Computed values

Task: estimate the HSE06 result for Zn2CdS3 in P3m1.
Answer: theoretical band gap Eg 2.45 eV

Q: What does r2SCAN give for AcSr2NaTe2Se2 in P2/m (uniaxial strain ε = +2% along [010]) (remark: without LO-TO splitting)?
A: The ω_max(Γ) is 170 1/cm.

Q: What does HISS give for the NiMg5(110) surface in P4/mmm (thickness t = 8.8 Å) (remark: doubtful: it includes the strain energy of another functional's geometry)?
A: The surface energy σ is 0.89 J m⁻².

Q: What does HSE06 give for MgICl in P21/m?
A: The theoretical band gap Eg is 4.66 eV.

Q: What does r2SCAN+rVV10 give for C14H20N6NiS4 in P-1?
A: The m*_DOS (electrons) is 11 m_0, the conduction band effective density of states Nc at 300 K is 8.9e+20 cm⁻³, the splitting between the lowest and second-lowest conduction bands is 0.07 eV, the effective mass (holes) is 16 m_0, the mdh* is 9.7 m_0 and the effective valence band density of states (300 K) is 7.6e+20 cm⁻³.

Q: What does r2SCAN+rVV10 give for a B2 PrMg(110)/monoclinic zinc pyrovanadate (021) junction (remark: this method failed a lab check: work of separation)?
A: The ideal work of separation is 3.08 J m⁻².

Task: estimate the r2SCAN result for LuLaS3 in Cmcm.
Answer: shortest Lu–S distance 2.61 Å and shortest La–S distance 2.84 Å

Q: What does r2SCAN+rVV10 give for MnCuTe4 in P2/m?
A: The per-atom electron population of the occupied Cu(3d) states is 9.7, the barycentre of the filled part of the Cu 3d band referenced to the Fermi energy is -3.50 eV, the per-atom electron population of the occupied Mn(3d) states is 5.4, the barycentre of the filled part of the Mn 3d band referenced to the Fermi energy is -3.49 eV, the per-atom electron population of the occupied Te(5s) states is 1.9 and the barycentre of the filled part of the Te 5s band referenced to the Fermi energy is -11.58 eV.

Q: What does r2SCAN with HSE06 band edges give for the H_i defect in PbHgP14 in Pnma?
A: The zero-phonon line for hole capture in charge state -1 is 1.19 eV, the lattice reorganization energy λ (h⁺ capture, initial q = -1) is 0.47 eV, the average vibrational quantum for hole capture by a center of charge -1 is 56 meV, the classical barrier for nonradiative hole capture in charge state -1 is 0.27 eV, the luminescence band maximum for radiative capture of a hole by the defect with charge -1 is 0.72 eV and the photoluminescence linewidth at 300 K for recombination of a valence-band hole with the defect in charge state -1 is 0.43 eV.

Q: What does r2SCAN give for AlNb3N in Cmcm?
A: The free-carrier plasma frequency is 3.93 eV, the RMS Fermi velocity is 4.33 ×10⁵ m/s, the bulk resistivity × electron mean free path is 15.1 ×10⁻¹⁶ Ω m², the smallest principal plasma frequency is 3.10 eV, the largest principal plasma frequency is 5.06 eV and the electrical resistivity times electron mean free path (ρ·λ) for transport along the best axis is 9.59 ×10⁻¹⁶ Ω m².

Q: What does r2SCAN+U give for CoCu6O8 in Fm-3m?
A: The (Vxx − Vyy)/Vzz at the O site is 0.00, the magnitude of CQ(O) is 5.76 MHz and the maximum oxygen nuclear quadrupole resonance (NQR) frequency is 1.73 MHz.

Q: What does r2SCAN give for Mg2SeO3F2 in Pnma?
A: The position of the strongest Raman peak is 854 1/cm, the integrated intensity of the strongest Raman line as a percentage of the total is 45, the differential Raman cross section per unit volume of the strongest line is 130 ×10⁻⁹ per cm per sr, the sum of the scattering efficiencies of all Raman lines is 280 ×10⁻⁹ per cm per sr and the mean ε∞ is 2.68.

Q: What does HSE06 give for H2Si3CO5 in Fmm2?
A: The theoretical band gap Eg is 7.08 eV.

Q: What does LDA give for Al3CoMn2 in P4/mmm (biaxially strained by +3% in the (001) plane)?
A: The strain energy per atom is 14.38 meV per atom and the mean in-plane stress σ∥ (positive = tensile) is 5.665 GPa.

Task: estimate the r2SCAN result for AlZnTi4O2 in P-6m2.
Answer: real part of the dielectric constant at a wavelength of 633 nm -0.62 and optical dielectric constant (imaginary part, 633 nm) 23

Task: estimate the HSE06 + SOC result for electrons in CuAlSeS in I212121.
Answer: Seebeck coefficient at 300 K and a carrier concentration of 1e+18 cm⁻³ -308 μV K⁻¹, Seebeck coefficient at 300 K and a carrier concentration of 1e+19 cm⁻³ -132 μV K⁻¹ and Seebeck coefficient at 300 K and a carrier concentration of 1e+20 cm⁻³ -56 μV K⁻¹